DFT results

Ca8In16O31S (R3m)
functional: r²SCANh
formation enthalpy: -2.21 eV per atom